Computed values

Within DFT (PBEsol), Al3PtRu2 (Cmmm) is found to have a cell volume (12 atoms) of 160.7 Å³.
Within DFT (PBEsol), ordered Hf0.25Zr0.25Ti0.5O2 (P-42m) is found to have a volume of the unit cell (12 atoms) of 123.9 Å³.
Ga2NP (R3m) was studied in DFT (PBEsol), where its cell volume V (hexagonal axes) equals 186.5 Å³ and its number of atoms in the cell equals 12.
Within r2SCAN+rVV10, BiCrMg2 (Cmcm) is found to have a conventional cell volume of 3442 Å³ and a number of atoms in the cell of 160.
Within HSE06+D3, Sb2AsS2 (C2/m) is found to have a volume of the unit cell of 450.0 Å³ and a number of atoms in the cell of 20.
Within r2SCAN+rVV10, SnTiF6 (R-3) is found to have a cell volume V (hexagonal axes, Z = 3) of 352.8 Å³.
CuNaBrI (P3m1) was studied in DFT (PBEsol), where its unit cell volume (Z = 1) equals 120.3 Å³.
magnesium metastannate (I4/mcm) was studied in DFT (PBE), where its volume of the conventional unit cell equals 244.3 Å³, its number of atoms in the cell equals 20 and its volume per atom equals 12.22 Å³.
Ru2CeP2 (I4/mmm) was studied in PET-OMat-S (machine-learned potential), where its unit cell volume (Z = 2) equals 162.1 Å³.
Within r2SCAN+D4, Sb4SeTe5 (P2/m) is found to have a unit-cell volume of 321.6 Å³ and a number of formula units Z of 1.
Within r2SCAN meta-GGA, Cu3AsS4 (P-43m) is found to have a unit cell volume of 145.4 Å³ and a number of atoms in the cell of 8.
Ga4PAs2Sb (R3m) was studied in GFN1-xTB (tight binding), where its unit cell volume (hexagonal axes) equals 595.7 Å³, its number of atoms in the cell equals 24 and its volume per atom equals 24.82 Å³.
Within MACE-MPA-0 (machine-learned potential), Ir7NiTa4 (C2/m) is found to have a unit cell volume (Z = 2) of 364.3 Å³.
Rb2MoCl4Br2 (I4/mmm) was studied in DFT (PBEsol), where its conventional cell volume equals 513.3 Å³ and its number of atoms in the cell equals 18.
Ga4Zn3Y (P4/mmm) was studied in PET-OMat-S (machine-learned potential), where its cell volume V (Z = 1) equals 149.8 Å³.
Within DFT (PBEsol), Al6P5As (Cm) is found to have a volume of the unit cell of 500.6 Å³, a number of atoms in the cell of 24 and a volume per atom of 20.86 Å³.